According to r²SCAN, ZnCdMg2S4 (P-42m, #111) has a unit-cell volume of 180.0 Å³ and a number of formula units Z of 1.

According to SevenNet-l3i5 (machine-learned potential), Ir3ZrB2 (P6/mmm, #191) has a unit-cell volume of 79.25 Å³, a number of atoms in the cell of 6 and a volume per atom of 13.21 Å³.